DFT results

YSF in P63/mmc; DFT (PBE); unit cell volume 240.6 Å³; number of atoms in the cell 12
RbSi$_{2}$BO$_{6}$ in No. 9; DFT (PBE); unit cell volume 539.2 Å³; number of formula units Z 4; volume per atom 13.48 Å³
Ba$_{8}$CaTe$_{3}$O$_{18}$ in No. 15; DFT (r2SCAN); unit cell volume 1914 Å³; number of formula units Z 4
TaNb$_{2}$N$_{3}$ in No. 8; PET-OMAD-S (machine-learned potential); unit cell volume 127.9 Å³; number of atoms in the cell 12
matlockite-type BaFBr in No. 129; DFT (PBEsol); unit cell volume (Z = 2) 148.3 Å³
LiVPtHg in F-43m; optB88-vdW; unit cell volume (Z = 4) 250.9 Å³; volume per atom 15.68 Å³
V$_{5}$Mo$_{4}$Rh in No. 123; PET-OMat-S (machine-learned potential); unit cell volume (Z = 1) 143.7 Å³; volume per atom 14.37 Å³
KPbIrH$_{6}$ in No. 216; DFT-LDA; unit cell volume (Z = 4) 427.7 Å³; volume per atom 11.88 Å³
AuCu3-type YSn$_{3}$ in No. 221; DFT (PBEsol); unit cell volume (4 atoms) 100.2 Å³; volume per atom 25.05 Å³
MgCdSnSe$_{2}$S in No. 8; DFT (PBEsol); unit cell volume 532.5 Å³; number of atoms in the cell 24
RuCu in Pm-3m; PET-OMat-S (machine-learned potential); unit cell volume (2 atoms) 25.70 Å³
Fe$_{2}$PdAl$_{3}$ in No. 164; MACE-MPA-0 (machine-learned potential); unit cell volume 75.60 Å³; number of atoms in the cell 6
Nb4Cr2RuPd in Pm; PET-OMat-S (machine-learned potential); unit cell volume (Z = 1) 126.8 Å³; volume per atom 15.84 Å³
rutile germanium oxide in No. 136; DFT (PBEsol); unit cell volume 56.91 Å³; number of formula units Z 2
Mg$_{2}$CdBe$_{2}$Te$_{5}$ in No. 4; r²SCAN+rVV10; unit cell volume (20 atoms) 574.0 Å³
BaZn$_{2}$Bi$_{2}$ in No. 139; r²SCAN+D3(BJ)-ATM; unit cell volume (10 atoms) 279.0 Å³; volume per atom 27.90 Å³
AlIn3P4 in P-43m; DFT (r2SCAN); unit cell volume 194.5 Å³; number of atoms in the cell 8; volume per atom 24.31 Å³
Sc$_{6}$InS$_{3}$ in No. 11; DFT (r2SCAN); unit cell volume (20 atoms) 413.2 Å³
BaSrTe$_{2}$ in No. 123; PET-OMAD-S (machine-learned potential); unit cell volume 156.8 Å³; number of formula units Z 1
LiZnAl$_{3}$P$_{4}$ in No. 42; r²SCANh; unit cell volume (Z = 4) 676.8 Å³
MoO(PO$_{4}$) in No. 85; r²SCAN+rVV10; unit cell volume 159.2 Å³; number of atoms in the cell 14
ZrTi$_{3}$V$_{2}$C$_{6}$ in No. 12; DFT (PBEsol); unit cell volume (24 atoms) 239.3 Å³; volume per atom 9.971 Å³
NbCo$_{2}$Zn in No. 225; DFT (PBEsol); unit cell volume (16 atoms) 199.4 Å³
Sr$_{4}$AgAu$_{3}$Bi$_{4}$ in No. 215; BLYP; unit cell volume (12 atoms) 401.2 Å³
1T-TaTe2 in P-3m1; r²SCAN+rVV10; unit cell volume (3 atoms) 82.62 Å³; volume per atom 27.54 Å³
Mn$_{4}$PdNi$_{5}$ in No. 47; DFT (PBEsol); unit cell volume (10 atoms) 118.8 Å³; volume per atom 11.88 Å³
NbMo$_{15}$ in No. 221; DFT (PBEsol); unit cell volume (Z = 1) 246.7 Å³
Cd$_{2}$GeSiP$_{4}$ in No. 82; DFT (r2SCAN); unit cell volume 349.4 Å³; number of atoms in the cell 16
ZnMgSe2 in Pmc21; hybrid DFT (HSE06); unit cell volume 197.6 Å³; number of formula units Z 2
SnGe$_{4}$C in No. 119; PET-OMat-S (machine-learned potential); unit cell volume 254.9 Å³; number of atoms in the cell 12; volume per atom 21.24 Å³
alpha-diplatinum silicide; TPSS; unit cell volume (6 atoms) 93.18 Å³
Hf$_{3}$ZrO$_{8}$ in No. 38; PET-MAD-S 1.6 (machine-learned potential); unit cell volume 267.7 Å³; number of formula units Z 2